{"formula": "CsLa(SeO3)2", "sg": "C2/c", "xc": "DFT-r2SCAN", "E(VB) − E(VB−1) [eV]": 0.00}
{"formula": "C10H6O2N2F6", "sg": "P-1", "xc": "r²SCAN+rVV10", "E(VB) − E(VB−1) [eV]": 0.86}
{"formula": "Cs5PS4Cl2", "sg": "Amm2", "xc": "r²SCAN+rVV10", "E(VB) − E(VB−1) [eV]": 0.00}
{"formula": "BaBPO5", "sg": "P3221", "xc": "DFT-r2SCAN", "E(VB) − E(VB−1) [eV]": 0.36}